formula	symmetry	method	result
Ag$_4$TeS	Imma, #74	DFT (r2SCAN)	number of electrons in occupied 4d states per Ag atom 9.9; silver 4d band centre (filled states only, Fermi level at zero) -4.29 eV; number of electrons in occupied 5s states per Te atom 1.8; tellurium 5s band centre (filled states only, Fermi level at zero) -11.91 eV; number of electrons in occupied 5p states per Te atom 4.8; tellurium 5p band centre (filled states only, Fermi level at zero) -3.28 eV
Y$_2$CoCuAl$_4$	Amm2, #38	DFT (r2SCAN)	number of electrons in occupied 4d states per Y atom 2.2; yttrium 4d band centre (filled states only, Fermi level at zero) -2.11 eV; number of electrons in occupied 3d states per Co atom 8.0; cobalt 3d band centre (filled states only, Fermi level at zero) -1.45 eV; number of electrons in occupied 3d states per Cu atom 9.7; copper 3d band centre (filled states only, Fermi level at zero) -3.90 eV
KSCN	Pbcm	DFT (r2SCAN)	number of electrons in occupied 3p states per S atom 4.4; S 3p-band center vs. VBM (occupied states) -1.90 eV
Ba$_2$Au$_3$In$_6$	P-62m, #189	DFT (r2SCAN)	number of electrons in occupied 5p states per In atom 2.2; indium 5p band centre (filled states only, Fermi level at zero) -2.78 eV